DFT results

Within r²SCAN+rVV10 shifted to the HSE06 gap, C15H11NO2S (P-1) is found to have a threshold energy for direct absorption of 1 per micrometer of 3.80 eV, a computed optical absorption onset relative to Eg of 0.41 eV, a threshold energy for direct absorption of 10 per micrometer of 4.48 eV, a direct-transition absorption coefficient α(589 nm) of 0.00 per μm and an ideal PCE at 0.5 μm absorber thickness (direct transitions only) of 0.7 %.
K3AgH4 (Imm2) was studied in r²SCAN shifted to the HSE06 gap, where its threshold energy for direct absorption of 1 per micrometer equals 3.10 eV, its computed optical absorption onset relative to Eg equals 0.07 eV, its threshold energy for direct absorption of 10 per micrometer equals 3.54 eV, its direct-transition absorption coefficient α(589 nm) equals 0.00 per μm and its ideal PCE at 0.5 μm absorber thickness (direct transitions only) equals 3.4 %.
AgGeCl3 (R3c) was studied in r²SCAN+rVV10 shifted to the HSE06 gap, where its threshold energy for direct absorption of 1 per micrometer equals 4.11 eV, its computed optical absorption onset relative to Eg equals 0.12 eV, its threshold energy for direct absorption of 10 per micrometer equals 4.34 eV, its direct-transition absorption coefficient α(589 nm) equals 0.00 per μm and its ideal PCE at 0.5 μm absorber thickness (direct transitions only) equals 0.0 %.
Within r²SCAN shifted to the HSE06 gap, K3BN2 (R-3c) is found to have a threshold energy for direct absorption of 1 per micrometer of 3.71 eV, a computed optical absorption onset relative to Eg of 0.80 eV, a threshold energy for direct absorption of 10 per micrometer of 4.97 eV, a direct-transition absorption coefficient α(589 nm) of 0.00 per μm and an ideal PCE at 0.5 μm absorber thickness (direct transitions only) of 1.1 %.